First-principles data

Formula & Symmetry & Method & Remark & Result \\
\hline
triclinic Rh₂FeS₄ & P-1 & HISS & doubtful: the cell isn't fully relaxed & volume of the conventional unit cell 115.7 Å³; number of atoms in the cell 7 \\
orthorhombic HfSiO₄ & Cmmm & PW91 & - & conventional cell volume (Z = 2) 125.4 Å³ \\
orthorhombic BiNa₂Cs & Pmmn & hybrid DFT (HSE06) & - & cell volume V (8 atoms) 331.0 Å³ \\
monoclinic WMo₂Ta₃B₆ & C2 & r2SCAN+SOC & - & unit cell volume (Z = 2) 257.9 Å³ \\
rhombohedral Ga & R-3m & hybrid DFT (HSE06) & - & cell volume (hexagonal axes) 799.3 Å³; number of atoms in the cell 36 \\
tetragonal CuPdSrAs₂ & I-4m2 & DFT (r2SCAN) & - & unit-cell volume 193.3 Å³; number of formula units Z 2; volume per atom 19.33 Å³ \\
orthorhombic ZnLiNaF₄ & Cmcm & DFT (r2SCAN) & - & unit cell volume 348.3 Å³; number of atoms in the cell 28 \\
monoclinic Al₂Li₂SSe₃ & C2 & MACE-MPA-0 (machine-learned potential) & - & unit cell volume 364.1 Å³; number of formula units Z 2 \\
tetragonal Sn₃Cu₃Ag & I4mm & MACE-MPA-0 (machine-learned potential) & - & unit cell volume (14 atoms) 268.2 Å³ \\
tetragonal HfBa₂O₄ & I4/mmm & PET-OMat-S (machine-learned potential) & - & unit cell volume (Z = 2) 239.4 Å³; volume per atom 17.10 Å³ \\
tetragonal AlFeBi₂O₆ & P4/mmm & DFT (r2SCAN) & - & cell volume V 108.7 Å³; number of atoms in the cell 10 \\
WCr2Si6 & I4/mmm & DFT (r2SCAN) & - & unit cell volume (Z = 2) 220.9 Å³; volume per atom 12.27 Å³ \\
cubic LuCs₃F₆ & Fm-3m & DFT (r2SCAN) & - & volume of the unit cell (40 atoms) 954.4 Å³ \\
monoclinic Cu₃TaTi₂ & P2/m & MACE-MPA-0 (machine-learned potential) & - & unit cell volume (6 atoms) 87.50 Å³ \\
monoclinic ScSbSeTe₂ & C2/m & r2SCAN+D3(BJ) & - & conventional cell volume 601.0 Å³; number of formula units Z 4; volume per atom 30.05 Å³ \\
tetragonal PdFeP & P4/nmm & PET-OMat-S (machine-learned potential) & - & conventional cell volume (6 atoms) 77.50 Å³; volume per atom 12.92 Å³ \\